r²SCAN run on SrAg2SnF8 [P2/m] finished: CV at 50 K = 84 J/(mol K), CV at 100 K = 158 J/(mol K), CV at 200 K = 234 J/(mol K), CV at 298 K = 264 J/(mol K), CV at 600 K = 289 J/(mol K), CV at 1000 K = 295 J/(mol K)